Computed values

Calculations on Bi₂SrTe₄ [R-3m, rhombohedral] with r²SCAN+rVV10 and r²SCAN yield a Fröhlich coupling constant α for electrons of 0.586, a binding energy of the electron polaron of 8.6 meV, a polaronic electron mass of 0.19 m0, a hole Fröhlich coupling constant of 0.876, an E_b (hole polaron) of 13 meV and a polaron effective mass m_p* (holes) of 0.45 m0. With r2SCAN, we obtain for ScAgSrSe₃ [P2₁/m, monoclinic] a Fröhlich coupling constant α for electrons of 1.46, a binding energy of the electron polaron of 39 meV, a polaronic electron mass of 0.76 m0, a hole Fröhlich coupling constant of 1.58, an E_b (hole polaron) of 42 meV and a polaron effective mass m_p* (holes) of 0.81 m0. With r2SCAN, we obtain for MgSiTeO₆ [P-31c, trigonal] a Fröhlich coupling constant α for electrons of 1.84, a binding energy of the electron polaron of 155 meV, a polaronic electron mass of 0.73 m0 and a mean polar LO phonon energy of 83 meV. With r²SCAN+rVV10 and r²SCAN, we obtain for gallium(II) sulfide [R-3m, rhombohedral] a Fröhlich coupling constant α for electrons of 0.645, a binding energy of the electron polaron of 28 meV, a polaronic electron mass of 0.60 m0, a hole Fröhlich coupling constant of 0.766, an E_b (hole polaron) of 34 meV and a polaron effective mass m_p* (holes) of 0.61 m0. With r²SCAN+rVV10 and r²SCAN, we obtain for SbTeI [C2/m] a Fröhlich coupling constant α for electrons of 1.07, a binding energy of the electron polaron of 14 meV, a polaronic electron mass of 0.32 m0, a hole Fröhlich coupling constant of 1.56, an E_b (hole polaron) of 20 meV and a polaron effective mass m_p* (holes) of 0.77 m0. Calculations on GaTaO4 [C2/m] with r2SCAN yield a Fröhlich coupling constant α for electrons of 3.08, a binding energy of the electron polaron of 253 meV, a polaronic electron mass of 3.5 m0 and a mean polar LO phonon energy of 79 meV. Calculations on Cr₂ZnBaO₈ [R-3, rhombohedral] with r2SCAN yield a Fröhlich coupling constant α for electrons of 8.26, a hole Fröhlich coupling constant of 7.04 and a mean polar LO phonon energy of 38 meV. With r²SCAN+rVV10 and r²SCAN, we obtain for AlYSe₃ [Ama2, orthorhombic] a Fröhlich coupling constant α for electrons of 1.43, a binding energy of the electron polaron of 47 meV, a polaronic electron mass of 0.87 m0, a hole Fröhlich coupling constant of 1.54 and an E_b (hole polaron) of 51 meV. Calculations on LiCsN₂H₄S₂O₆ [P-1, triclinic] with r2SCAN yield a Fröhlich coupling constant α for electrons of 3.91, a binding energy of the electron polaron of 142 meV, a polaronic electron mass of 1.3 m0, a hole Fröhlich coupling constant of 15.9 and a mean polar LO phonon energy of 34 meV. With r2SCAN, we obtain for Sr₅Si₂N₆ [C2/c, monoclinic] a Fröhlich coupling constant α for electrons of 1.88, a binding energy of the electron polaron of 84 meV, a polaronic electron mass of 0.61 m0, a hole Fröhlich coupling constant of 3.67, an E_b (hole polaron) of 168 meV and a mean polar LO phonon energy of 43 meV. With r2SCAN, we obtain for Y₄SrBaO₈ [Pmc2₁, orthorhombic] a Fröhlich coupling constant α for electrons of 2.75, a binding energy of the electron polaron of 178 meV, a polaronic electron mass of 1.4 m0 and a mean polar LO phonon energy of 63 meV. Calculations on Ca₂TeF₂ [I4/mmm, tetragonal] with r2SCAN yield a Fröhlich coupling constant α for electrons of 3.83, a binding energy of the electron polaron of 146 meV and a mean polar LO phonon energy of 35 meV. With r²SCAN+rVV10 and r²SCAN, we obtain for MgBeTe2 [I-42d] a Fröhlich coupling constant α for electrons of 0.485, a binding energy of the electron polaron of 21 meV, a polaronic electron mass of 0.40 m0, a hole Fröhlich coupling constant of 0.639, an E_b (hole polaron) of 28 meV and a mean polar LO phonon energy of 43 meV. With r²SCAN+rVV10 and r²SCAN, we obtain for Rb₂SiS₃ [C2/m, monoclinic] a Fröhlich coupling constant α for electrons of 4.06, a binding energy of the electron polaron of 96 meV, a polaronic electron mass of 2.9 m0, a hole Fröhlich coupling constant of 5.62 and a mean polar LO phonon energy of 23 meV. Calculations on Ga₂SiSe [I-42d, tetragonal] with r2SCAN yield a Fröhlich coupling constant α for electrons of 0.228, a binding energy of the electron polaron of 6.2 meV, a hole Fröhlich coupling constant of 0.326, an E_b (hole polaron) of 8.9 meV and a polaron effective mass m_p* (holes) of 0.41 m0. With r2SCAN, we obtain for AlInTeO₆ [P-31c, trigonal] a Fröhlich coupling constant α for electrons of 1.37, a binding energy of the electron polaron of 97 meV, a polaronic electron mass of 0.39 m0 and a mean polar LO phonon energy of 70 meV. Calculations on Sb2Si3O9 [P63/m] with r²SCAN+rVV10 and r²SCAN yield a Fröhlich coupling constant α for electrons of 3.67, a binding energy of the electron polaron of 276 meV, a hole Fröhlich coupling constant of 3.41, an E_b (hole polaron) of 256 meV, a polaron effective mass m_p* (holes) of 3.8 m0 and a mean polar LO phonon energy of 71 meV. Calculations on AlGaZnS₄ [I-4, tetragonal] with r2SCAN yield a Fröhlich coupling constant α for electrons of 0.681, a binding energy of the electron polaron of 30 meV, a polaronic electron mass of 0.32 m0, a hole Fröhlich coupling constant of 1.46, an E_b (hole polaron) of 65 meV and a mean polar LO phonon energy of 43 meV. With r²SCAN+rVV10 and r²SCAN, we obtain for BiGaSe3 [Ama2] a Fröhlich coupling constant α for electrons of 0.718, a binding energy of the electron polaron of 15 meV, a polaronic electron mass of 0.26 m0, a hole Fröhlich coupling constant of 1.52, an E_b (hole polaron) of 32 meV and a polaron effective mass m_p* (holes) of 1.3 m0. With r2SCAN, we obtain for MoSc₂O₆ [P4₂/mnm, tetragonal] a Fröhlich coupling constant α for electrons of 3.94, a binding energy of the electron polaron of 331 meV, a polaronic electron mass of 9.1 m0, a hole Fröhlich coupling constant of 3.12, an E_b (hole polaron) of 261 meV and a polaron effective mass m_p* (holes) of 4.2 m0. Calculations on Sc₂GeTe₄ [C2/m, monoclinic] with r²SCAN+rVV10 and r²SCAN yield a Fröhlich coupling constant α for electrons of 0.693, a binding energy of the electron polaron of 14 meV, a polaronic electron mass of 0.35 m0, a hole Fröhlich coupling constant of 0.937, an E_b (hole polaron) of 19 meV and a polaron effective mass m_p* (holes) of 0.68 m0. With r2SCAN, we obtain for HfTiO4 [P21212] a Fröhlich coupling constant α for electrons of 5.09 and a mean polar LO phonon energy of 83 meV. With r2SCAN, we obtain for 6H-Ta₂Ba₄O₉ [P6₃/m, hexagonal] a Fröhlich coupling constant α for electrons of 3.82, a binding energy of the electron polaron of 201 meV, a polaronic electron mass of 2.6 m0 and a mean polar LO phonon energy of 50 meV. Calculations on TaBa₃NaO₆ [R-3c, rhombohedral] with r2SCAN yield a Fröhlich coupling constant α for electrons of 3.22, a binding energy of the electron polaron of 202 meV, a polaronic electron mass of 2.1 m0, a hole Fröhlich coupling constant of 6.92 and a mean polar LO phonon energy of 60 meV. With r²SCAN+rVV10 and r²SCAN, we obtain for In₂Te₂S [Imm2, orthorhombic] a Fröhlich coupling constant α for electrons of 0.492, a binding energy of the electron polaron of 9.6 meV, a polaronic electron mass of 0.16 m0, a hole Fröhlich coupling constant of 0.949 and a mean polar LO phonon energy of 19 meV. Calculations on CsCOF3 [P21/c] with r2SCAN yield a Fröhlich coupling constant α for electrons of 6.15 and a mean polar LO phonon energy of 26 meV. Calculations on Ga₄CaBaO₈ [P-31m, trigonal] with r2SCAN yield a Fröhlich coupling constant α for electrons of 3.68, a binding energy of the electron polaron of 129 meV, a polaronic electron mass of 0.82 m0 and a mean polar LO phonon energy of 33 meV. With r2SCAN, we obtain for CaAl4O7 [Pmn21] a Fröhlich coupling constant α for electrons of 3.17, a binding energy of the electron polaron of 171 meV, a polaronic electron mass of 0.90 m0, a hole Fröhlich coupling constant of 9.99 and a mean polar LO phonon energy of 52 meV. Calculations on BiTaF8 [P21/m] with r²SCAN+rVV10 and r²SCAN yield a Fröhlich coupling constant α for electrons of 13.6, a hole Fröhlich coupling constant of 14.5 and a mean polar LO phonon energy of 43 meV. With r2SCAN, we obtain for KGeON [Pca21] a Fröhlich coupling constant α for electrons of 1.72, a binding energy of the electron polaron of 94 meV, a polaronic electron mass of 0.50 m0, a hole Fröhlich coupling constant of 5.21, an E_b (hole polaron) of 299 meV and a polaron effective mass m_p* (holes) of 15 m0. Calculations on BaSr2Y6O12 [P-6] with r2SCAN yield a Fröhlich coupling constant α for electrons of 3.58, a binding energy of the electron polaron of 215 meV and a mean polar LO phonon energy of 58 meV. With r²SCAN+rVV10 and r²SCAN, we obtain for SnOF₂ [Pca2₁, orthorhombic] a Fröhlich coupling constant α for electrons of 3.01, a binding energy of the electron polaron of 135 meV, a polaronic electron mass of 0.83 m0, a hole Fröhlich coupling constant of 13.2 and a mean polar LO phonon energy of 43 meV.